compound, space group, theory, result
MgCdS2, I-42d, DFT-LDA, unit-cell volume (16 atoms) 370.8 Å³; volume per atom 23.18 Å³
RbK3H4, Pm-3m, DFT (PBEsol), cell volume (8 atoms) 184.9 Å³
Na2AlRhO4, C2/m, r2SCAN+rVV10, unit-cell volume (16 atoms) 159.5 Å³
Sr4IrAg3, R-3m, r2SCAN-L, cell volume (hexagonal axes) 672.4 Å³; number of formula units Z 3